First-principles data

FeMn₂Ta₃ (P4/mmm) by r2SCAN + SOC => magnetocrystalline anisotropy constant 3.72 MJ/m³, magnetocrystalline anisotropy (MCA) 2.0 meV per magnetic atom, μ₀M_spin 0.11 T
MnSrF₄ (I4₁/a) by r2SCAN + SOC => magnetocrystalline anisotropy constant -0.063 MJ/m³, magnetocrystalline anisotropy (MCA) -0.035 meV per magnetic atom
CoMnTa₄ (I422) by r2SCAN + SOC => magnetocrystalline anisotropy constant -17.1 MJ/m³, magnetocrystalline anisotropy (MCA) -5.1 meV per magnetic atom, μ₀M_spin 0.23 T
Y2FeAl8 (P4/mmm) by r2SCAN + SOC => magnetocrystalline anisotropy constant -0.13 MJ/m³, magnetocrystalline anisotropy (MCA) -0.17 meV per magnetic atom
MnPb₅Sb₂O₁₁ (Cmcm) by r2SCAN + SOC => magnetocrystalline anisotropy constant 0.011 MJ/m³, magnetocrystalline anisotropy (MCA) 0.020 meV per magnetic atom
CoFeSi₂ (P2₁) by r2SCAN + SOC => magnetocrystalline anisotropy constant 0.048 MJ/m³, magnetocrystalline anisotropy (MCA) 0.0065 meV per magnetic atom, μ₀M_spin 0.28 T
MnCdBr₄ (R-3m) by r2SCAN + SOC => magnetocrystalline anisotropy constant -0.084 MJ/m³, magnetocrystalline anisotropy (MCA) -0.087 meV per magnetic atom, μ₀M_spin 0.35 T
RuFe₂Ti₃ (P4/mmm) by r2SCAN + SOC => magnetocrystalline anisotropy constant -0.10 MJ/m³, magnetocrystalline anisotropy (MCA) -0.017 meV per magnetic atom
PtNi₃O (Pm-3m) by r2SCAN + SOC => magnetocrystalline anisotropy constant -3.93 MJ/m³, magnetocrystalline anisotropy (MCA) -0.46 meV per magnetic atom, μ₀M_spin 0.21 T
SnPd₆Ti₅ (Immm) by r2SCAN + SOC => magnetocrystalline anisotropy constant 0.18 MJ/m³, magnetocrystalline anisotropy (MCA) 0.042 meV per magnetic atom, μ₀H_a 1.5 T, magnetic hardness parameter √(K/(μ₀M_s²)) 1.57, theoretical maximum energy product 18 kJ/m³, μ₀M_spin 0.30 T
FeLa₆Ge₂ (P-62m) by r2SCAN + SOC => magnetocrystalline anisotropy constant 0.19 MJ/m³, magnetocrystalline anisotropy (MCA) 0.31 meV per magnetic atom
La12Co6Au (Im-3) by r2SCAN + SOC => magnetocrystalline anisotropy constant 0.095 MJ/m³, magnetocrystalline anisotropy (MCA) 0.051 meV per magnetic atom
MnNi₂Na₂O₆ (C2/m) by r2SCAN + SOC => magnetocrystalline anisotropy constant 0.27 MJ/m³, magnetocrystalline anisotropy (MCA) 0.066 meV per magnetic atom
VRb₂As₂ (Ibam) by r2SCAN + SOC => magnetocrystalline anisotropy constant 0.43 MJ/m³, magnetocrystalline anisotropy (MCA) 0.43 meV per magnetic atom
Fe₂HfSi₂ (Pbcm) by r2SCAN + SOC => magnetocrystalline anisotropy constant 0.58 MJ/m³, magnetocrystalline anisotropy (MCA) 0.12 meV per magnetic atom
V₂In₂O₇ (Cm) by r2SCAN + SOC => magnetocrystalline anisotropy constant 0.0030 MJ/m³, magnetocrystalline anisotropy (MCA) 0.0014 meV per magnetic atom, μ₀M_spin 0.16 T
FeMnCr (I4mm) by r2SCAN + SOC => magnetocrystalline anisotropy constant -1.74 MJ/m³, magnetocrystalline anisotropy (MCA) -0.14 meV per magnetic atom, μ₀M_spin 1.08 T
AlPdCoZr (F-43m) by r2SCAN + SOC => magnetocrystalline anisotropy constant -0.18 MJ/m³, magnetocrystalline anisotropy (MCA) -0.068 meV per magnetic atom
RuV (P2/m) by r2SCAN + SOC => magnetocrystalline anisotropy constant 0.079 MJ/m³, magnetocrystalline anisotropy (MCA) 0.020 meV per magnetic atom
Y2MnGaC (P4/mmm) by r2SCAN + SOC => magnetocrystalline anisotropy constant -0.32 MJ/m³, magnetocrystalline anisotropy (MCA) -0.19 meV per magnetic atom
FeBi₂YO₆ (R3) by r2SCAN + SOC => magnetocrystalline anisotropy constant 0.13 MJ/m³, magnetocrystalline anisotropy (MCA) 0.11 meV per magnetic atom
MnAgSe₂ (P-3m1) by r2SCAN + SOC => magnetocrystalline anisotropy constant -0.87 MJ/m³, magnetocrystalline anisotropy (MCA) -0.44 meV per magnetic atom, μ₀M_spin 0.57 T
Co₂ZrGe₂ (I4/mmm) by r2SCAN + SOC => magnetocrystalline anisotropy constant 0.031 MJ/m³, magnetocrystalline anisotropy (MCA) 0.0070 meV per magnetic atom
CrPbRbCl₆ (P312) by r2SCAN + SOC => magnetocrystalline anisotropy constant 0.013 MJ/m³, magnetocrystalline anisotropy (MCA) 0.023 meV per magnetic atom